- IrZnSrO5 (C2/c): r²SCAN electron effective mass 1.80 mₑ